r2SCAN predicts that GdLu<sub>3</sub>S<sub>6</sub> [No. 11] (evaluated at temperature T = 300 K) has a κ<sub>lat</sub> (a axis) of 2.2 W/mK, a phonon thermal conductivity along b of 4.3 W/mK and a lattice part of the thermal conductivity along c of 3.1 W/mK.
r2SCAN gives BaAg<sub>2</sub>Au<sub>2</sub> [No. 139] an atomic volume of 24.2 Å³/atom.
r2SCAN+U shifted to the HSE06 gap predicts that CoFeSbO6 [P-31c] has a calculated optical absorption onset relative to E<sub>g</sub> of 0.05 eV, a direct absorption onset at α = 10 μm⁻¹ of 2.46 eV, a direct-transition absorption coefficient α(589 nm) of 2.5 per μm and a η<sub>max</sub> of an ideal 0.5 μm thick solar cell (direct transitions only) of 22.3 %.
r2SCAN+rVV10 predicts that RbBiMnSe<sub>3</sub> [No. 11] has an electron effective mass m<sub>e</sub>* along the b direction of 0.25 mₑ, an electron effective mass at 10° from [101] of 0.91 mₑ and an electron effective mass at 7° from [10−1] of 4.8 mₑ.
MACE-MPA-0 (machine-learned potential) predicts that Au<sub>3</sub>Ni<sub>5</sub> [No. 119] has a G<sub>H</sub> of 54.94 GPa, an E<sub>Hill</sub> of 147.9 GPa, an elastic modulus C<sub>11</sub> of 197.5 GPa, an elastic modulus C<sub>12</sub> of 146.9 GPa, an elastic modulus C<sub>13</sub> of 134.6 GPa and an elastic modulus C<sub>33</sub> of 214.1 GPa.
r2SCAN+rVV10 predicts that the silver mercury tin telluride Ag₂HgSnTe₄ [#121] (remark: without scattering by electrons) has a lattice thermal conductivity along the a axis at 300 K from the Boltzmann transport equation with r2SCAN of 0.70 W/mK, a b-axis κ<sub>l</sub> at T = 300 K obtained by solving the BTE with the r²SCAN functional of 0.70 W/mK, a lattice thermal conductivity along the c axis at 300 K (BTE, r2SCAN) of 0.67 W/mK, an isotopically pure average lattice thermal conductivity at 300 K (r2SCAN, BTE) of 0.69 W/mK and a maximum directional lattice thermal conductivity at 300 K from the Boltzmann transport equation with r2SCAN of 0.70 W/mK.
r2SCAN+rVV10 gives KBiGeS3 [P21/m] a V<sub>zz</sub>(K) of -1.46 ×10²¹ V/m², a potassium electric field gradient (EFG) asymmetry parameter of 0.22, a K quadrupolar coupling constant C<sub>Q</sub> (absolute value) of 2.13 MHz, a highest ν<sub>NQR</sub>(K) of 1.08 MHz, a V<sub>zz</sub>(Bi) of 3.86 ×10²¹ V/m² and a bismuth electric field gradient (EFG) asymmetry parameter of 0.62.
rVV10 gives InS [R3m] (on the lattice of InSe) (remark: doubtful: the gap is so narrow that the bands may be crossed or inverted) a calculated energy band gap of 0.03 eV. Experiment gives unstrained InS (β, orthorhombic, Pnnm) a band gap of 2.07 eV (indirect).
HSE06 predicts that YGe<sub>3</sub> [No. 63] has an enthalpy of formation of -0.48 eV/atom.
r2SCAN+rVV10 gives Y8PtTe4S3 [R-3m] an enthalpy of formation of -1.82 eV/atom.
r2SCAN predicts that the (10-10) surface of La2Si3O9 [P63/m] (ending in 2 O over 2 O and 2 La, from the bulk band edges) has a surface IP of 6.86 eV.
r2SCAN+rVV10 gives LaAsSe [I4/mmm] an avg. Bader vol. (La) of 20.6 Å³, an avg. Bader vol. (As) of 25.4 Å³ and an avg. Bader vol. (Se) of 29.4 Å³.
r2SCAN+D3(BJ) gives a 2D sheet of InGeS<sub>3</sub> [No. 12] (layer count 2) an energy of cleavage of 0.30 J/m^2.
r2SCAN+U+rVV10 predicts that VCl<sub>3</sub>·6H<sub>2</sub>O [No. 14] has an effective density of states for holes at T = 300 K of 2.7e+20 per cm³, a valence-band separation E<sub>v1</sub> − E<sub>v2</sub> within the VBM spin channel of 0.00 eV and a ΔE to VB top of opposite spin of 1.22 eV.
r2SCAN gives YMg3 [Pm-3m] a mean atoms-in-molecules (AIM) charge on Y of 0.96 e and a mean atoms-in-molecules (AIM) charge on Mg of -0.32 e.
r2SCAN gives LaAu<sub>10</sub>Bi [No. 47] an atomic volume of 20.9 Å³/atom.
optPBE-vdW predicts that a 2D sheet of InAlS<sub>3</sub> [No. 12] (layer count 2) has an energy of cleavage of 0.31 J/m^2.
r2SCAN gives La<sub>2</sub>YCu<sub>9</sub> [No. 166] a real dielectric function ε<sub>1</sub>(633 nm) of -10 and an imaginary part of the dielectric function at 633 nm of 17.
r2SCAN predicts that amorphous Ge0.7Al0.3O1.85 on 4H-SiC (remark: a learned potential made the glass) has a density of the dielectric of 3.327 g/cm³ and an ion-clamped dielectric constant of the insulator of 2.524.
HSE06 gives GaAlI<sub>4</sub> [No. 52] a calculated energy band gap of 4.08 eV.
r2SCAN with independent particles and HSE06's gap, at long wavelengths predicts that alpha-BaZn2As2 [Pnma] has a zero-frequency birefringence at the independent-particle level of 0.116 and an independent-particle refractive index in the long-wavelength limit of 3.46.
vdW-DF3-opt1 gives cubic sodium antimonide (uniaxially strained by +1% along [001], zero transverse strain) a strain-induced change in total energy of 0.205 meV atom⁻¹ and a σ (uniaxial, tension positive) of 0.270 GPa.
PET-MAD-S 1.6 (machine-learned potential) gives Ta<sub>2</sub>W<sub>5</sub> [No. 166] a G<sub>H</sub> of 99.89 GPa, an E<sub>Hill</sub> of 257.7 GPa, an elastic modulus C<sub>11</sub> of 340.5 GPa, an elastic modulus C<sub>12</sub> of 138.8 GPa, an elastic modulus C<sub>13</sub> of 135.8 GPa and an elastic modulus C<sub>33</sub> of 339.7 GPa.
r2SCAN gives V<sub>9</sub>Mn<sub>2</sub> [No. 12] an atomic volume of 12.6 Å³/atom.
r2SCAN with HSE06 band edges predicts that a lithium dopant on a zinc site (Li<sub>Zn</sub>) in ZnBeSi<sub>2</sub>N<sub>4</sub> [No. 82] (Δμ at the growth limit of lowest defect ΔH<sub>f</sub>) (remark: further charges may be stable) has a formation energy for E<sub>F</sub> in the middle of the band gap of 1.01 eV.
r2SCAN+rVV10 with HSE06 band edges predicts that F-43m BP(110) on Cmcm SnSe(010) has a barrier height for holes going from the film to the substrate of -0.55 eV and a barrier height for electrons going from the substrate to the film of 0.91 eV.
r2SCAN+D3(BJ) predicts that Ti<sub>4</sub>CO(110) surface [No. 109] (4.9-Å-thick slab) (remark: doubtful: it includes the strain energy of another functional's geometry) has a surface energy of 3.09 J/m^2.
r2SCAN+U+rVV10 predicts that the (010) face of Ba<sub>4</sub>CaCu<sub>2</sub>O<sub>6</sub>(CO<sub>3</sub>) [No. 38] has a surface IP of 2.75 eV.
r2SCAN predicts that Mg<sub>8</sub>InGa<sub>2</sub> [No. 2] has an interband contribution to ε<sub>2</sub> at 0.5 eV of 169, an interband contribution to ε<sub>2</sub> at 0.75 eV of 98, an interband contribution to ε<sub>2</sub> at 1 eV of 64, an interband contribution to ε<sub>2</sub> at 1.25 eV of 52, an interband contribution to ε<sub>2</sub> at 1.5 eV of 39 and an interband contribution to ε<sub>2</sub> at 2 eV of 18.
r2SCAN+rVV10 predicts that AuIn5Se8 [P-42m] (remark: has imaginary modes) has a min. phonon freq. (imag. as negative) of -25 cm^-1, a maximum phonon frequency of 237 cm^-1 and a highest LO phonon frequency at Γ of 234 cm^-1.
r2SCAN predicts that LaMg<sub>5</sub>Ni<sub>2</sub> [No. 71] has a real dielectric function ε<sub>1</sub>(633 nm) of -8.3 and an imaginary part of the dielectric function at 633 nm of 17.
HSE06 predicts that RbLiHfSe3 [Cmcm] has a calculated energy band gap of 1.87 eV.